DFT results

r2SCAN with HSE06 band edges run on Ca3Al2O6 (I4/mmm), Mg on Al's site (remark: further charges may be stable) finished: E(0/−) - E_VBM = 0.60 eV, E_CBM - E(0/−) = 3.61 eV
r2SCAN+rVV10 run on Cd₂SrSb₂ (#164), at 300 K finished: grain-interior phonon thermal conductivity parallel to a at 100 nm grain size = 1.9 W m-1 K-1, grain-interior phonon thermal conductivity parallel to b at 100 nm grain size = 1.9 W m-1 K-1, lattice thermal conductivity κ_L of an individual 100 nm crystallite along the c axis = 1.1 W m-1 K-1
r2SCAN run on SnLa₃O (#221) finished: resistivity temperature coefficient α at 300 K = 0.35 % per K, electrical resistivity at 77 K = 8.4 μΩ·cm, electrical resistivity ρ at 300 K of a 8 nm wire oriented along the most favourable of the three axes = 51 μΩ·cm, current-weighted MFP at 300 K = 2.7 nm, Drude relaxation time at 300 K = 5.2 fs, electronic contribution to the thermal conductivity at 300 K (Wiedemann–Franz law) = 17 W m-1 K-1
r2SCAN+U run on MnFe3Sb2(PO4)6 (P1) finished: average QTAIM atomic volume of Mn = 9.2 Å³, average QTAIM atomic volume of Fe = 7.8 Å³, average QTAIM atomic volume of Sb = 19.8 Å³, average QTAIM atomic volume of P = 2.8 Å³, average QTAIM atomic volume of O = 15.7 Å³
r2SCAN run on SnZr₂C MAX phase finished: bulk elastic modulus = 137 GPa
r2SCAN+rVV10 with HSE06 band edges run on BiSr₄I₅ (#12), V_Bi (remark: further charges may be stable) finished: E(2+/+) - E_VBM = 0.32 eV, E_CBM - E(2+/+) = 1.66 eV, E(+/0) - E_VBM = 1.88 eV, E_CBM - E(+/0) = 0.11 eV
r2SCAN run on ZrNpN₂Te (#11) finished: Np-site μ_spin magnitude (incl. SOC) = 2.37 μB
r2SCAN run on GaPd₃Y₂Ge₄ (#115) finished: formation energy per atom = -0.73 eV per atom
r2SCAN run on ordered Ta₂.₅Nb₀.₅Sn (#115) finished: main component V_zz of the EFG tensor at Nb = 4.11 ×10²¹ V/m², η_Q(Nb) = 0.00, magnitude of the Nb quadrupole coupling constant = 31.8 MHz, highest NQR transition frequency for Nb = 5.30 MHz, main component V_zz of the EFG tensor at Sn = -1.04 ×10²¹ V/m², η_Q(Sn) = 0.09
r2SCAN run on Hf2CrNi (P4/mmm) finished: cell volume per atom = 16.4 Å³/atom
HSE06 run on ZnRu₂W (#225), at 10 GPa finished: lowest ω_opt(Γ) (< 0 if imaginary) = 154.4 cm^-1
r2SCAN run on PrNiB4 (I4/mmm) finished: interband contribution to ε_2 at 3 eV = 11, interband contribution to ε_2 at 5 eV = 7.3
r2SCAN run on MoNb₂As₆ (#21) finished: calculated VBM–CBM gap = 0.00 eV
r2SCAN run on Pd₈MnMg₂ (#12) finished: shear modulus = 52.0 GPa, E = 139 GPa, Poisson's ratio σ = 0.34, calculated density = 9.51 g/cm3, inverse volume compressibility = 144 GPa, universal elastic anisotropy index = 1.3
HSE06 run on zinc blende GaAs, Zn_Ga–S_As complex finished: E_bind ((S_As–Zn_Ga)⁰ from S_As⁺ + Zn_Ga⁻, energy released on pairing) = 0.58 eV
PBEsol run on TaRuCoMg (F-43m) (remark: doubtful) finished: intrinsic resistivity at 300 K = 13.2 μΩ·cm
r2SCAN with HSE06 band edges run on sulvanite VCu₃S₄ (#215), Cl_S finished: E(+/0) - E_VBM = 0.88 eV, E_CBM - E(+/0) = 1.15 eV, E(0/−) - E_VBM = 1.75 eV, E_CBM - E(0/−) = 0.29 eV
HSE06 run on hexagonal La₂O₃, Hf_La–Al_La complex (remark: the host may rearrange around Al_La–Hf_La(+2)) finished: E_bind ((Al_La–Hf_La)²⁺ from Al_La⁺ + Hf_La⁺, energy released on pairing) = 0.10 eV
HSE06 run on bridgmanite (MgSiO3) (Pnma), interstitial H finished: E(+/−) - E_VBM = 6.00 eV, E_CBM - E(+/−) = 1.94 eV
r2SCAN+U+rVV10 run on MnMgCl₆ (#5) finished: local magnetic moment on Mn = 3.17 μB
r2SCAN run on BiIrZr (#216) finished: lowest ω_opt(Γ) (< 0 if imaginary) = 147.3 cm^-1, lattice thermal conductivity at 300 K, averaged over x, y and z = 12.89 W m-1 K-1, mean κ_lat of the monoisotopic crystal at T = 300 K = 13.04 W m-1 K-1
r2SCAN run on InAgNi₄ (#216) finished: average QTAIM atomic volume of Ni = 11.9 Å³, average QTAIM atomic volume of Ag = 15.9 Å³, average QTAIM atomic volume of In = 15.3 Å³
SOGGA run on C₄H₅N₃O₂ (#1), +2% uniaxial strain along [010] finished: conduction-band effective mass = 3.07 m0
r2SCAN+rVV10 run on C₄H₁₁NO₂S (#31) finished: energy above the convex hull = 117 meV atom⁻¹, cohesive energy per atom = 4.07 eV per atom, calculated density = 1.44 g/cm3
r2SCAN+SOC run on orthorhombic TiBaO₃, electron transport finished: S at carrier concentration 1e+18 cm⁻³ and T = 600 K = -677 μV K⁻¹, S at carrier concentration 1e+19 cm⁻³ and T = 600 K = -481 μV K⁻¹, S at carrier concentration 1e+20 cm⁻³ and T = 600 K = -298 μV K⁻¹, S at carrier concentration 1e+21 cm⁻³ and T = 600 K = -161 μV K⁻¹
revPBE run on Ba2CuTeO6 (C2/m) (remark: it relaxed far from the starting structure) finished: calculated VBM–CBM gap = 0.76 eV
r2SCAN with HSE06's shift run on amorphous C51H49 at 2.168 g/cm³ (remark: a learned potential made the glass; this method failed a lab check: refractive index) finished: index of refraction (n) for 633 nm light = 2.224
PBEsol+SOC run on InCuPt₂ (#123) finished: intrinsic resistivity at 300 K = 8.4 μΩ·cm
r2SCAN+U run on CoMnV4O12 (C2) finished: total magnetic moment per atom = 0.44 μB/atom
r2SCAN run on Cr2CAs (R-3m) finished: worst-axis resistivity scaling figure of merit ρ_0 × λ = 54.1 ×10⁻¹⁶ Ω m²
r2SCAN run on Zn₅La₆Ge (#65) finished: bulk elastic modulus = 52 GPa
TASK run on Ca3SnTe4 (P4/mmm) finished: calculated VBM–CBM gap = 1.18 eV